DFT-PBE predicts that HfRh3 in Pm-3m has a conventional cell volume of 61.15 Å³ and a number of formula units Z of 1. DFT-r2SCAN predicts that B19 TiPt in Pmma has a conventional cell volume of 61.65 Å³, a number of formula units Z of 2 and a volume per atom of 15.41 Å³. HSE12s gives Pb3Ru7 in No. 12 a conventional cell volume of 317.4 Å³ and a number of formula units Z of 2. DFT-PBE gives GaInSc2O6 in No. 8 a conventional cell volume of 250.8 Å³ and a number of formula units Z of 2. DFT-r2SCAN predicts that rock-salt SnS has a conventional cell volume of 195.6 Å³ and a number of formula units Z of 4. rev-vdW-DF2 gives Zr3Pd4P4 in I-42m a conventional cell volume of 382.4 Å³, a number of formula units Z of 2 and a volume per atom of 17.38 Å³. DFT-r2SCAN gives VTi3Ge2C2 in No. 156 a conventional cell volume of 103.1 Å³ and a number of atoms in the cell of 8. PET-MAD-S 1.6 (machine-learned potential) gives Pb2AgLaMg in No. 119 a conventional cell volume of 267.4 Å³, a number of formula units Z of 2 and a volume per atom of 26.74 Å³. PET-MAD-S 1.6 (machine-learned potential) predicts that Al5In2As7 in No. 160 has a conventional cell volume (hexagonal axes, 42 atoms) of 1026 Å³ and a volume per atom of 24.42 Å³. SevenNet-l3i5 (machine-learned potential) predicts that Ba6SiGeO2 in No. 123 has a conventional cell volume of 323.8 Å³, a number of formula units Z of 1 and a volume per atom of 32.38 Å³. DFT-PBEsol gives PtRh2Zr3 in No. 123 a conventional cell volume of 105.3 Å³ and a number of formula units Z of 1. MACE-MPA-0 (machine-learned potential) predicts that Li10GeP2S12 in P42mc has a conventional cell volume (Z = 2) of 990.0 Å³. DFT-PBEsol gives Mn3Si2 in No. 166 a conventional cell volume (hexagonal axes) of 366.7 Å³, a number of atoms in the cell of 30 and a volume per atom of 12.22 Å³. RPBE predicts that TaTiO4 in No. 65 has a conventional cell volume of 139.9 Å³ and a number of atoms in the cell of 12. DFT-HSE06 gives TiZr3O8 in No. 121 a conventional cell volume (24 atoms) of 263.6 Å³. PET-MAD-S 1.6+D3(BJ) (machine-learned potential) predicts that AsSbSTe2 in No. 160 has a conventional cell volume (hexagonal axes, 15 atoms) of 416.8 Å³.